tetragonal Sn(110) grown on B1 NaI(100) by r2SCAN+rVV10 (remark: this method failed a lab check: work of separation) → work of separation W_sep 0.228 J m⁻²
body-centered tetragonal In(101) grown on L12 ThRh₃(110), lattice match 4 by r2SCAN+rVV10 → work of separation W_sep 3.33 J m⁻², shortest interatomic distance across the interface 2.60 Å, ΔΦ (In relative to ThRh₃) -0.300 eV
Ir(111) on Pd2Si(10−11) (Fe2P structure) by r2SCAN+rVV10 → work of separation W_sep 3.40 J m⁻², interfacial work of adhesion (bounded above by 2γ of the metal) 3.40 J m⁻², Young contact angle θY 80 degrees, equilibrium interfacial distance d0 1.73 Å
cubic ZrRh₃(111) grown on trigonal Sb₂Te(0001) by r2SCAN+rVV10 → work of separation W_sep 2.41 J m⁻², shortest interatomic distance across the interface 2.56 Å, ΔΦ (ZrRh₃ relative to Sb₂Te) 0.11 eV